## CaHf3TiSe8 [R-3m]
r2SCAN+rVV10 results
Ca 3d partial density of states at the Fermi level per eV per Ca atom: 0.052
Hf 5d partial density of states at the Fermi level per eV per Hf atom: 0.29
Ti 3d partial density of states at the Fermi level per eV per Ti atom: 1.32
Se 4p partial density of states at the Fermi level per eV per Se atom: 0.054

## monoclinic Al3Ga5GeO14 [C2/m]
DD-r2SCANH with spin-orbit coupling results
calculated E_g: 6.34 eV

## Fr3PdH5 [P4/mbm]
r2SCAN shifted to the HSE06 gap results
direct absorption onset at α = 1 μm⁻¹: 3.60 eV
calculated optical absorption onset relative to E_g: 0.76 eV
direct absorption onset at α = 10 μm⁻¹: 3.94 eV
589 nm absorption coefficient due to k-conserving transitions: 0.00 per μm
ideal solar cell efficiency for a 0.5 μm thick absorber with direct absorption only: 1.5 %

## monoclinic GaLiGe2Si5As2 [P21/m]
r2SCAN+rVV10 results
lattice thermal conductivity κ_a at room temperature from r2SCAN BTE calculations: 4.31 W/mK
κ_L along b at room temperature (r2SCAN, phonon BTE): 5.17 W/mK
κ_ph ∥ c (300 K, BTE, r2SCAN): 0.82 W/mK
mean free path above which phonons carry half of the heat at room temperature (Boltzmann transport, r²SCAN): 16.4 nm
directionally averaged lattice thermal conductivity κ_l at room temperature for a monoisotopic composition (Peierls–Boltzmann equation, r2SCAN): 3.53 W/mK
four-phonon contribution to the total scattering rate of heat-carrying phonons at room temperature (BTE, r2SCAN): 27.0 %

## orthorhombic AlCu6Sr [Immm]
r2SCAN results
per-atom electron population of the occupied Cu(3d) states: 9.8
normalized first moment of the occupied Cu 3d projected density of states about E_F: -3.11 eV
per-atom electron population of the occupied Al(3p) states: 3.0
normalized first moment of the occupied Al 3p projected density of states about E_F: -3.16 eV

## cubic AlBa2SbO6 [Fm-3m]
r2SCAN results
hole Fröhlich polaron binding energy: 235 meV
Fröhlich polaron binding energy E_p (electron): 95 meV

## Rb4P2S6·6H2O [P21/c]
r2SCAN shifted to the HSE06 gap results
direct absorption onset at α = 1 μm⁻¹: 4.71 eV
calculated optical absorption onset relative to E_g: 0.15 eV
direct absorption onset at α = 10 μm⁻¹: 4.95 eV
589 nm absorption coefficient due to k-conserving transitions: 0.00 per μm
ideal solar cell efficiency for a 0.5 μm thick absorber with direct absorption only: 0.0 %

## rhombohedral Hf4C2S [R-3m]
r2SCAN results
volume-normalised absorption cross-section of a small spherical particle in water over 400–700 nm: 17 μm²/μm³
volume-normalised absorption cross-section of a small spherical particle in water over 700–1350 nm: 4.2 μm²/μm³

## monoclinic VFeEu2O6 [P21/c]
HSE06 results
largest absolute integrated magnetization in any Eu atomic sphere: 6.25 Bohr magnetons
largest absolute integrated magnetization in any Fe atomic sphere: 3.98 Bohr magnetons
largest absolute integrated magnetization in any V atomic sphere: 0.83 Bohr magnetons
largest absolute integrated magnetization in any O atomic sphere: 0.12 Bohr magnetons

## Bi6O7Cl3F [Pnma]
r2SCAN results
calculated smallest valence-to-conduction band separation at the same k-point: 3.38 eV
calculated band gap including spin-orbit coupling: 2.81 eV

## tetragonal AlZn3Au4Y2 [P-4m2]
r2SCAN results
shortest Au–Zn distance: 2.48 angstrom
shortest Au–Al distance: 2.58 angstrom
shortest Y–Au distance: 3.20 angstrom

## orthorhombic SnRb2Br3Cl [Immm]
r2SCAN+rVV10 results
formation energy: -1.55 eV per atom